| crystal | symmetry | theory | result |
|---|---|---|---|
| PtCuIn | P4/nmm | DFT (r2SCAN) | C<sub>abs</sub>/V of a small sphere in water (400–700 nm) 24 μm²/μm³; C<sub>abs</sub>/V of a small sphere in water (700–1350 nm) 2.0 μm²/μm³ |
| HfPt12Sn3 | P4/mmm | DFT (r2SCAN) | bulk resistivity times mean free path along the axis where the product is largest 51.9 ×10⁻¹⁶ Ω m² |
| Zr2CO | R-3m | DFT (r2SCAN) | Zr 4d partial density of states at the Fermi level per eV per Zr atom 0.43; C 2p partial density of states at the Fermi level per eV per C atom 0.061; O 2p partial density of states at the Fermi level per eV per O atom 0.075 |
| Mg2CrN3 | Cmc21 | DFT (r2SCAN) | V<sub>zz</sub>(Mg) 1.35 ×10²¹ V/m²; asymmetry parameter of the electric field gradient at Mg 0.17; magnitude of e²qQ/h at the Mg site 6.51 MHz; highest Mg NQR frequency 1.94 MHz; V<sub>zz</sub>(Cr) -6.32 ×10²¹ V/m²; asymmetry parameter of the electric field gradient at Cr 0.13 |
| NiCr3(SO4)6 | R3 | r2SCAN+U | C15 -1.2 GPa |
| Ba<sub>2</sub>Zn<sub>4</sub>InGa<sub>3</sub> | P-4m2 | DFT (r2SCAN) | bandwidth of hyperbolic dispersion 0.00 eV; average interband ε₂ between 800 and 2500 nm 23 |
| NbMoMn<sub>3</sub>P<sub>5</sub> | C222<sub>1</sub> | r2SCAN+rVV10 | D<sub>calc</sub> 5.76 g/cm^3; decomposition energy ΔE<sub>d</sub> (compound minus competing phases) 81 meV/atom; atomization energy per atom 4.74 eV/atom; electronic density of states at the Fermi level N(E<sub>F</sub>) 0.31 per eV per atom |
| Rb2Y2NpO6 | C2/m | r2SCAN+U | Rb 4p PDOS per atom integrated over occupied states 5.9; rubidium 4p band centre (filled states only, valence band top at zero) -11.37 eV; Y 4d PDOS per atom integrated over occupied states 1.2; yttrium 4d band centre (filled states only, valence band top at zero) -3.35 eV; Np 6d PDOS per atom integrated over occupied states 1.5; neptunium 6d band centre (filled states only, valence band top at zero) -3.68 eV |
| AgPdAs2O7 | C2 | DFT (r2SCAN) | calculated minimum direct band gap 0.51 eV |
| ZnPaF<sub>6</sub> | Fm-3m | DFT (r2SCAN) | energy above the convex hull 54 meV/atom; atomization energy per atom 5.15 eV/atom; D<sub>calc</sub> 4.54 g/cm^3; heat of formation with spin-orbit effects included -3.511 eV/atom |
| TaRuPd<sub>2</sub>(112) slab | I4/mmm | DFT (r2SCAN) | surface energy per unit area 2.1 J/m2 |
| MgCo<sub>2</sub>(PO<sub>4</sub>)<sub>2</sub> | P2<sub>1</sub>/c | r2SCAN+U | C11 209 GPa; C12 78.0 GPa; C13 72.2 GPa; C22 133 GPa; C23 40.2 GPa; C33 114 GPa |